Computed values

MEAM (force field) run on Co2Pt intermetallic (Cmcm) finished: cell volume V (12 atoms) = 153.7 Å³
r2SCAN meta-GGA run on barium silver zinc germanide (BaAg2ZnGe) (Imm2) finished: cell volume V (10 atoms) = 231.9 Å³
DFT (PBEsol) run on strontium zirconium indium nitride (Sr3Zr3In2N2) (P-4m2) finished: cell volume V (Z = 1) = 217.9 Å³, volume per atom = 21.79 Å³
DFT (PBEsol) run on ZrSiC2 (R3m) finished: cell volume V (hexagonal axes) = 157.6 Å³, number of atoms in the cell = 12
r2SCAN meta-GGA run on Sc5Bi2 intermetallic (Cmcm) finished: cell volume V = 689.6 Å³, number of formula units Z = 4, volume per atom = 24.63 Å³
r2SCAN meta-GGA run on L21 AlFe2Cr (remark: doubtful) finished: cell volume V (Z = 4) = 194.2 Å³, volume per atom = 12.14 Å³
r2SCAN meta-GGA run on NaKI2Cl4 (P-1) finished: cell volume V = 271.6 Å³, number of formula units Z = 1
r2SCAN meta-GGA run on CoRh2Ir intermetallic (Pmmm) finished: cell volume V (Z = 1) = 53.08 Å³, volume per atom = 13.27 Å³
AM05 run on nickel molybdenum oxide (Ni2Mo3O8) (P63mc) finished: cell volume V = 275.3 Å³, number of formula units Z = 2
DFT (PBE) run on B2 RuTi (Pm-3m) finished: cell volume V (Z = 1) = 29.20 Å³, volume per atom = 14.60 Å³
r2SCAN+U run on beryllium tungsten fluoride (BeW2F8) (C2) finished: cell volume V = 334.2 Å³, number of atoms in the cell = 22, volume per atom = 15.19 Å³
DFT (PBE) run on TiSiC2 (P3m1) finished: cell volume V = 95.61 Å³, number of formula units Z = 2, volume per atom = 11.95 Å³
MS2 run on In4Te3 (Pnnm) finished: cell volume V = 877.8 Å³, number of atoms in the cell = 28
HSE06 hybrid DFT run on AIS (Pna21) finished: cell volume V = 397.8 Å³, number of formula units Z = 4
DFT (PBEsol) run on tantalum niobium ruthenium antimonide (TaNbRu2Sb2) (P-4m2) finished: cell volume V = 114.8 Å³, number of atoms in the cell = 6
SCAN+rVV10 run on Pd3SeS5 (R3) finished: cell volume V (hexagonal axes, 27 atoms) = 489.9 Å³
r2SCAN+D3(BJ) run on magnesium cadmium zinc oxide (MgCdZn4O6) (P3m1) finished: cell volume V (Z = 1) = 148.2 Å³
r2SCAN meta-GGA run on barium palladium germanide (BaPd2Ge) (Pmmn) finished: cell volume V = 189.0 Å³, number of atoms in the cell = 8, volume per atom = 23.62 Å³
DFT (PBEsol) run on Mg3Al intermetallic (Fmmm) (remark: doubtful: it relaxed to a cell whose proportions differ from the given one's by over 8%) finished: cell volume V (Z = 4) = 329.8 Å³, volume per atom = 20.61 Å³
r2SCAN meta-GGA run on potassium copper iron sulfide (K2Cu3FeS4) (C222) finished: cell volume V = 387.8 Å³, number of atoms in the cell = 20
DFT (PBEsol) run on Ba10Ir3O20 (C2) finished: cell volume V (Z = 2) = 1092 Å³, volume per atom = 16.54 Å³
PET-OMat-S (machine-learned potential) run on zirconium tungsten ruthenium silicide (Zr3WRu2Si3) (Amm2) finished: cell volume V = 293.3 Å³, number of formula units Z = 2
r2SCAN+rVV10 run on indium molybdenum sulfide (In2MoS2) (P-6m2) finished: cell volume V = 318.0 Å³, number of atoms in the cell = 15
DFT (PBEsol) run on potassium lead iridium hydride (KPbIrH6) (F-43m) finished: cell volume V (36 atoms) = 443.7 Å³
DFT-LDA run on indium gallium telluride (In3GaTe4) (P3m1) finished: cell volume V = 265.3 Å³, number of formula units Z = 1
r2SCAN+D3(BJ) run on Sr4SeSI4 (C2/m) finished: cell volume V = 759.5 Å³, number of atoms in the cell = 20, volume per atom = 37.98 Å³
DFT-LDA run on lawrencite (FeCl2) (R-3m) finished: cell volume V (hexagonal axes, Z = 3) = 168.6 Å³, volume per atom = 18.73 Å³
r2SCAN-L run on C15 Laves phase Ir2Ce finished: cell volume V (Z = 8) = 444.7 Å³
r2SCAN meta-GGA run on Sc6Ge2SiTe3 (C2/m) finished: cell volume V (24 atoms) = 559.4 Å³, volume per atom = 23.31 Å³
r2SCAN meta-GGA run on KAcS2O8 (P-1) finished: cell volume V = 334.3 Å³, number of atoms in the cell = 24
optB86b-vdW run on thallium lutetium fluoride (TlLuF4) (Pmc21) finished: cell volume V (12 atoms) = 187.0 Å³
r2SCAN+rVV10 run on gallium aluminum phosphide (GaAl3P4) (P21/c) finished: cell volume V = 662.7 Å³, number of formula units Z = 4